DFT results

Calculations on amorphous ZnInOx (Zn:In = 75:25) with r2SCAN with HSE06's shift (remark: a learned potential made the glass) yield a refractive index n at λ = 633 nm of 2.148.
With r2SCAN with HSE06's shift, we obtain for amorphous In0.38Hf0.29Zn0.23Sn0.1O1.58 (remark: a learned potential made the glass) a refractive index n at λ = 633 nm of 2.056.